Simulation summary

- TiCrTe<sub>4</sub> (No. 12): r²SCAN+rVV10 volume of the unit cell (Z = 2) 321.7 Å³, volume per atom 26.81 Å³
- Ni<sub>3</sub>SrO<sub>6</sub> (No. 12): r²SCAN+U volume of the unit cell 244.0 Å³, number of atoms in the cell 20
- GaAu<sub>3</sub> (No. 146): PBEsol volume of the unit cell (hexagonal axes, 60 atoms) 1019 Å³, volume per atom 16.98 Å³
- Pt<sub>4</sub>GeSi (No. 187): PBE volume of the unit cell 93.57 Å³, number of formula units Z 1, volume per atom 15.59 Å³